O8 Sn1 Ti1 Zr2 (Pmma) by DD-RSH-CAM => theoretical band gap 4.91 eV
Ba1 Er2 O5 Zn1 (Pnma) by HSE (remark: 4f levels left out) => theoretical band gap 4.72 eV
Cd1 Ge1 Li2 Se2 Te2 (Fmm2), (010) biaxial strain, ε = -1% by HSE => theoretical band gap 1.44 eV
Cu2 K2 Np1 Te4 (C2/m) by HSE => theoretical band gap 0.58 eV
Ba1 Ga2 Ir1 Rh1 (P4/nmm) by r²SCAN => theoretical band gap 0.00 eV
Ce1 O3 Rb2 (C2/m) by HSE => theoretical band gap 4.02 eV
Cu1 Se3 Ti1 Tl1 (P2_1/m) by r²SCAN => theoretical band gap 0.36 eV
As1 Bi1 Sr2 Zn1 (Cmc2_1) by r2SCAN+rVV10 => theoretical band gap 0.33 eV